First-principles data

La3AlS6 (space group Cmc21) by r²SCAN+rVV10 -> upper limit of the energy barrier to polarisation reversal 268 meV per atom, upper bound on the polar well depth 268 meV per atom, upper bound on the ideal switching field 194 MV/cm, excess energy of the non-polar reference phase over the polar crystal 268 meV per atom
W-Pt-Ag compound W6PtAg (space group Pm-3), on the lattice of Nb6PtAg by HSE12s+SOC -> electronic density of states near the Fermi level (within about 0.2 eV) 0.814 states/eV per atom